formula; symmetry; functional; remark; result
CsVO(PO4); P2_12_12_1; r2SCAN+U and HSE06; signs depend on the cell's orientation; "piezoelectric strain coefficient d14 -4.0 pC/N; piezoelectric strain coefficient d25 -3.5 pC/N; piezoelectric strain coefficient d36 -2.3 pC/N"
BaCuAsS4; I-4; r2SCAN+rVV10 and r2SCAN; signs depend on the cell's orientation; "piezoelectric strain coefficient d14 -3.6 pC/N; piezoelectric strain coefficient d15 -12.6 pC/N; piezoelectric strain coefficient d31 -2.9 pC/N; piezoelectric strain coefficient d36 -14.3 pC/N"
BaSn3S4; Pm; r2SCAN+rVV10 and r2SCAN; signs depend on the cell's orientation; "piezoelectric strain coefficient d11 -5.1 pC/N; piezoelectric strain coefficient d12 -1.1 pC/N; piezoelectric strain coefficient d13 -0.5 pC/N; piezoelectric strain coefficient d15 -8.2 pC/N; piezoelectric strain coefficient d24 -6.6 pC/N; piezoelectric strain coefficient d26 -4.2 pC/N"
LiAlSe2; Pna21; r²SCAN; signs depend on the cell's orientation; "piezoelectric strain coefficient d15 -6.9 pC/N; piezoelectric strain coefficient d24 -3.6 pC/N; piezoelectric strain coefficient d31 -1.3 pC/N; piezoelectric strain coefficient d32 -3.6 pC/N; piezoelectric strain coefficient d33 4.5 pC/N"
Mg2SnSiN4; I-42m; r²SCAN; signs depend on the cell's orientation; "piezoelectric strain coefficient d14 -6.0 pC/N; piezoelectric strain coefficient d36 -3.6 pC/N"
NaSbP2S6; P21; r²SCAN; signs depend on the cell's orientation; "piezoelectric strain coefficient d14 13.1 pC/N; piezoelectric strain coefficient d16 -20.5 pC/N; piezoelectric strain coefficient d21 0.9 pC/N; piezoelectric strain coefficient d22 -23.6 pC/N; piezoelectric strain coefficient d23 -0.6 pC/N; piezoelectric strain coefficient d25 8.4 pC/N"
lanthanum dimolybdate; P1; r²SCAN; signs depend on the cell's orientation; "piezoelectric strain coefficient d21 4.8 pC/N; piezoelectric strain coefficient d22 -5.1 pC/N; piezoelectric strain coefficient d23 -0.5 pC/N; piezoelectric strain coefficient d24 14.1 pC/N; piezoelectric strain coefficient d25 -5.4 pC/N; piezoelectric strain coefficient d26 -10.8 pC/N"
Mg4P6N12S; I-43m; r²SCAN; signs depend on the cell's orientation; piezoelectric strain coefficient d14 3.0 pC/N